Calculated properties

cerium rhodium antimonide CeRh6Sb (Fm-3m) by r2SCAN -> unit cell volume (Z = 4) 500.8 Å³
CaMnIrO6 (P21) by r2SCAN+rVV10 -> cell volume V 198.9 Å³, number of formula units Z 2
D024 TiPd3 (P63/mmc) by PBEsol -> unit cell volume (Z = 4) 231.5 Å³
U2N2Te (I4/mmm) by PET-OMat-S (machine-learned potential) -> unit cell volume (Z = 2) 190.2 Å³
tantalum tungsten boride TaWB2 (P21/m) by r2SCAN -> unit-cell volume 86.08 Å³, number of formula units Z 2, volume per atom 10.76 Å³
LiSi2P3 (Imm2) by rev-vdW-DF2 -> volume of the conventional unit cell (12 atoms) 230.1 Å³
intermetallic BaGa (R-3m) by PET-OMat-S (machine-learned potential) -> unit cell volume (hexagonal axes) 482.8 Å³, number of formula units Z 6
magnesium zinc sulfide Mg2Zn5S7 (R3m) by PBEsol -> cell volume (hexagonal axes, 42 atoms) 845.1 Å³, volume per atom 20.12 Å³
Mn2Ta2O9 (P1) by r2SCAN+U -> unit cell volume (13 atoms) 143.4 Å³
TiSn3S4Se4 (Cm) by PET-OMAD-S (machine-learned potential) -> volume of the conventional unit cell (24 atoms) 569.1 Å³
intermetallic Ti2NbPd (Cmmm) by HSEsol -> conventional cell volume (8 atoms) 127.4 Å³
LuNi5Sn (Pnma) by r2SCAN -> cell volume V (Z = 4) 383.3 Å³